Simulation summary

Formula, Theory, Segregation energy at the deepest site [eV], Volume added per dissolved atom [Å³]
P in Pt at 700 K, DFT-r2SCAN, -2.20, 1.05